TaCu2Au3 intermetallic (P4/mmm)
functional: r2SCAN
ratio of absorption cross-section to particle volume for a small sphere suspended in water at wavelengths of 400 to 700 nm: 21 μm²/μm³
ratio of absorption cross-section to particle volume for a small sphere suspended in water at wavelengths of 700 to 1350 nm: 3.1 μm²/μm³

CaAgIn (Pnma)
functional: r2SCAN
ratio of absorption cross-section to particle volume for a small sphere suspended in water at wavelengths of 400 to 700 nm: 19 μm²/μm³
ratio of absorption cross-section to particle volume for a small sphere suspended in water at wavelengths of 700 to 1350 nm: 4.8 μm²/μm³